{"compound": "rock-salt BaSe", "space_group": "Fm-3m, cubic", "method": "PBE+SOC", "volume of the unit cell [Å³]": 296.9, "number of atoms in the cell": 8}
{"compound": "La5NiGe3", "space_group": "P63/mcm, hexagonal", "method": "r²SCAN", "unit cell volume (18 atoms) [Å³]": 507.6}
{"compound": "Sc5Sb4Se", "space_group": "I4/m, tetragonal", "method": "r²SCAN", "conventional cell volume (Z = 2) [Å³]": 488.8}
{"compound": "WTi3C4", "space_group": "Amm2", "method": "r²SCAN", "volume of the conventional unit cell (16 atoms) [Å³]": 208.3}
{"compound": "Fe2Co7Ni", "space_group": "P3m1, trigonal", "method": "PET-OMat-S (machine-learned potential)", "unit cell volume (10 atoms) [Å³]": 107.8}
{"compound": "InGa5BSb7", "space_group": "R3m, rhombohedral", "method": "r²SCAN+rVV10+SOC", "unit cell volume (hexagonal axes, Z = 3) [Å³]": 1167}
{"compound": "Ga2SSe2", "space_group": "R3m, rhombohedral", "method": "rVV10", "unit cell volume (hexagonal axes, 15 atoms) [Å³]": 324.9}
{"compound": "Ge2TaAsTe5", "space_group": "P3m1, trigonal", "method": "optB88-vdW", "conventional cell volume (9 atoms) [Å³]": 263.0}
{"compound": "Pb4SSe3", "space_group": "P4/mmm, tetragonal", "method": "GGA-PBEsol", "volume of the unit cell (8 atoms) [Å³]": 222.1, "volume per atom [Å³]": 27.76}
{"compound": "KClO3", "space_group": "R3m", "method": "GGA-PBE", "cell volume V (hexagonal axes, Z = 3) [Å³]": 274.6}
{"compound": "ZrSiO4", "space_group": "P4/nbm", "method": "r²SCAN", "unit cell volume (12 atoms) [Å³]": 117.2}
{"compound": "La3Mg4In4", "space_group": "Immm", "method": "r²SCAN", "unit cell volume [Å³]": 602.8, "number of formula units Z": 2, "volume per atom [Å³]": 27.40}
{"compound": "CdZnSe2", "space_group": "Cm, monoclinic", "method": "PET-OMat-S (machine-learned potential)", "cell volume V [Å³]": 426.5, "number of formula units Z": 4}
{"compound": "NaInSe2", "space_group": "R-3m, rhombohedral", "method": "GGA-PBEsol", "volume of the unit cell (hexagonal axes) [Å³]": 284.6, "number of formula units Z": 3}
{"compound": "MgCdZn2Se4", "space_group": "R3m, rhombohedral", "method": "GGA-PBEsol", "cell volume V (hexagonal axes) [Å³]": 592.7, "number of atoms in the cell": 24, "volume per atom [Å³]": 24.70}
{"compound": "Ti2V2ZnAlC2", "space_group": "Imm2", "method": "r²SCAN", "cell volume (Z = 4) [Å³]": 406.7, "volume per atom [Å³]": 12.71}